Simulation summary

compound, space group, case, method, remark, result
"F-43m InAs(110) on P-4m2 InGaAs2(100) [zincblende (110)], fit 3", -, -, r2SCAN+rVV10, -, work of separation 0.80 J/m²; shortest distance across 2.45 Å; interface dipole -0.20 eV
SrCuAgSiSSe3, P1, -, MACE-MPA-0 (machine-learned potential), -, lowest optical phonon at the zone centre (negative if imaginary) 31.64 cm⁻¹
Ti4ZnSn, "Pmmn, no. 59", -, r²SCAN, -, calculated band gap with spin-orbit coupling 0.00 eV
TlCu(SO4)2, "P-3, no. 147", -, r2SCAN+U, -, "sizes of spin moments (with spin-orbit coupling, Cu) 1.02 μB; net spin moment (with spin-orbit coupling) 2.00 μB per formula unit"
MoAs2O7, "P21/c, no. 14", -, "G0W0@r2SCAN, before the exciton", -, "calculated band gap by G0W0, before the exciton 5.16 eV"
C2H4N4, P21/c, at 1 GPa, r2SCAN+D3(BJ), -, calculated band gap 5.30 eV
ZnCdSb2P2, Pm, 1 + 1 superlattice, r²SCAN, -, formation energy 0.20 eV/atom
LaIrZn2, "R3m, no. 160", -, r²SCAN, -, width of hyperbolic range 0.00 eV; mean interband ε2 from 800 to 2500 nm 39
GaAlSb2, "I-42d, no. 122", -, r²SCAN, -, hole mass (harmonic mean over directions) 0.139 m_e; highest zone-centre vibration of the computed cell 318.0 cm⁻¹
Sc4ZrN5, "Immm, no. 71", -, r²SCAN, -, states at the Fermi level per eV per atom of its element (Sc 3d) 0.18; states at the Fermi level per eV per atom of its element (Zr 4d) 0.39; states at the Fermi level per eV per atom of its element (N 2p) 0.049
Y3RhPt2AlSn2, "Amm2, no. 38", Mössbauer hyperfine parameters of 119Sn, r²SCAN, -, isomer shift against CaSnO3 or SnO2 (Sn) 1.71 mm/s; quadrupole splitting (Sn) 0.41 mm/s; field gradient Vzz (Sn) -4.73 ×10²¹ V/m²; field gradient's asymmetry (Sn) 0.54
Ir4SiP, "P4/mmm, no. 123", -, r²SCAN, -, superconducting gap 0.037 meV; London penetration depth 28 nm; coherence length 3200 nm; Sommerfeld coefficient with phonon enhancement 12 mJ/(K² mol of formula units); states of both spins at Fermi level 0.61 per eV per atom; plasma energy 8.5 eV
amorphous ZrSiO4, -, Fe on Si's site, HSE06, this method missed its lab check; a learned potential made the glass; only 2 of 6 sites gave a value, standard deviation over sites of the vertical level above valence band (charge 0 to +1) 0.28 eV; standard deviation over sites of the vertical level above valence band (charge -3 to -2) 0.47 eV
LaCoC2, "Cc, no. 9", hole carriers, r2SCAN + spin-orbit coupling, "The undoped crystal's own electrons and holes change the coefficient by 10 μV/K or more up to 10²⁰ per cm³ at 300 K, up to 10²¹ at 600 K and up to 10²¹ at 900 K, and the second set's often at heavier doping and lower temperature too. Those values, of which some even have their sign reversed, hang on the gap, and on giving electrons and holes the same relaxation time. r2SCAN usually makes a gap too narrow. HSE06 gives these bands a gap of 0.31 eV", highest power factor over relaxation time (300 K) 11 ×10¹⁰ W/(m K² s); highest power factor over relaxation time (600 K) 15 ×10¹⁰ W/(m K² s); highest power factor over relaxation time (900 K) 8.4 ×10¹⁰ W/(m K² s)
amorphous Al60Ta30Si10 oxide, -, -, HSE06, a learned potential made the glass, calculated gap with tail states 5.070 eV
TiMoCr4, "F-43m, no. 216", -, r²SCAN, -, states at the Fermi level 0.96 per eV per atom